DFT results

## rhombohedral Ba2CrTaS6 (space group R-3m)
r2SCAN results
nearest neighbours (Cr–S): 2.40 Å
nearest neighbours (Ta–S): 2.42 Å
nearest neighbours (Ba–S): 3.36 Å

## CrRh3Se4 (space group P-43m)
r2SCAN results
nearest neighbours (Cr–Se): 2.38 Å
nearest neighbours (Rh–Se): 2.41 Å

## monoclinic Na2LiUBr6 (space group P2_1/c)
r²SCAN+U results
nearest neighbours (Li–Br): 2.70 Å
nearest neighbours (U–Br): 2.91 Å
nearest neighbours (Na–Br): 3.00 Å

## orthorhombic YMg4Ga2 (space group Cmmm)
r2SCAN results
nearest neighbours (Ga–Ga): 2.40 Å
nearest neighbours (Mg–Ga): 2.74 Å
nearest neighbours (Y–Ga): 3.26 Å

## Ce6CO5 (space group C2/m)
r2SCAN results
nearest neighbours (Ce–O): 2.49 Å
nearest neighbours (Ce–C): 2.53 Å

## orthorhombic HfCuAl (space group Amm2)
r2SCAN results
nearest neighbours (Cu–Cu): 2.48 Å
nearest neighbours (Cu–Al): 2.49 Å
nearest neighbours (Hf–Cu): 2.91 Å
nearest neighbours (Hf–Al): 2.96 Å

## monoclinic P2Te2S9 (space group Cc)
r²SCAN+rVV10 results
nearest neighbours (P–S): 1.97 Å
nearest neighbours (Te–S): 2.42 Å

## Cr3Co (space group Pm-3n)
r2SCAN results
nearest neighbours (Cr–Cr): 2.27 Å
nearest neighbours (Cr–Co): 2.54 Å

## monoclinic CsTl5Br6 (space group C2/m)
r²SCAN+rVV10 results
nearest neighbours (Tl–Br): 3.23 Å
nearest neighbours (Cs–Br): 3.47 Å

## FeCo3 (space group I4/mmm)
r2SCAN results
nearest neighbours (Co–Co): 2.50 Å
nearest neighbours (Fe–Co): 2.50 Å

## CaZn4 (space group I4/mmm)
r2SCAN results
nearest neighbours (Zn–Zn): 2.43 Å
nearest neighbours (Ca–Zn): 2.99 Å

## Y4BCl5 (space group C2/m)
r²SCAN+rVV10 results
nearest neighbours (Y–B): 2.47 Å
nearest neighbours (Y–Cl): 2.72 Å

## tetragonal Ta2Fe5AlB2 (space group P4/mbm)
r2SCAN results
nearest neighbours (Fe–B): 2.04 Å
nearest neighbours (Ta–B): 2.45 Å
nearest neighbours (Fe–Al): 2.46 Å

## SrNiZrS3 (space group Cmcm)
r2SCAN results
nearest neighbours (Ni–S): 2.26 Å
nearest neighbours (Zr–S): 2.57 Å
nearest neighbours (Sr–S): 2.93 Å

## rhombohedral Ba2Pt6BSb (space group R-3m)
r2SCAN results
nearest neighbours (Pt–B): 2.17 Å
nearest neighbours (Pt–Sb): 2.67 Å
nearest neighbours (Ba–Pt): 3.31 Å

## monoclinic C3H10NO3P (space group P2_1)
r²SCAN+rVV10 results
nearest neighbours (H–O): 1.00 Å
nearest neighbours (H–N): 1.03 Å
nearest neighbours (C–H): 1.09 Å
nearest neighbours (P–O): 1.50 Å

## RbAgHfTeSe2 (space group P21/m)
r²SCAN+rVV10 results
nearest neighbours (Ag–Se): 2.63 Å
nearest neighbours (Hf–Se): 2.71 Å
nearest neighbours (Ag–Te): 2.83 Å
nearest neighbours (Rb–Se): 3.39 Å

## Sr2AlO4 (space group I4/mmm)
r2SCAN results
nearest neighbours (Al–O): 1.90 Å
nearest neighbours (Sr–O): 2.52 Å

## monoclinic Pd2Pt3Au (space group C2/m)
r2SCAN results
nearest neighbours (Pd–Pt): 2.77 Å
nearest neighbours (Pt–Pt): 2.77 Å
nearest neighbours (Pd–Au): 2.78 Å

## orthorhombic CrMoO4 (space group Cmmm)
r²SCAN+U results
nearest neighbours (Mo–O): 1.91 Å
nearest neighbours (Cr–O): 1.97 Å

## Sr2Ag4BiSb3 (space group P-4m2)
r²SCAN+rVV10 results
nearest neighbours (Ag–Sb): 2.66 Å
nearest neighbours (Ag–Bi): 2.91 Å
nearest neighbours (Sr–Sb): 3.50 Å

## rhombohedral RbCdF3 (space group R-3c)
r2SCAN results
nearest neighbours (Cd–F): 2.21 Å
nearest neighbours (Rb–F): 2.92 Å

## orthorhombic Ni3VSe2S2 (space group Cmm2)
r2SCAN results
nearest neighbours (V–S): 2.20 Å
nearest neighbours (Ni–S): 2.23 Å
nearest neighbours (V–Se): 2.33 Å

## rhombohedral Ca2Ag5Zn12 (space group R-3m)
r2SCAN results
nearest neighbours (Zn–Zn): 2.58 Å
nearest neighbours (Ag–Zn): 2.62 Å
nearest neighbours (Ag–Ag): 2.72 Å
nearest neighbours (Ca–Ag): 3.15 Å